compound & symmetry & theory & result \\
\hline
tetragonal Rh$_{2}$SrBaSi$_{2}$ & P4mm, no. 99 & r2SCAN+rVV10 & nearest neighbours (Rh–Si) 2.37 Å; nearest neighbours (Sr–Si) 3.24 Å; nearest neighbours (Ba–Si) 3.37 Å \\
KLiZrSe3 & P21/m & r2SCAN+rVV10 & nearest neighbours (Li–Se) 2.48 Å; nearest neighbours (Zr–Se) 2.60 Å; nearest neighbours (K–Se) 3.28 Å \\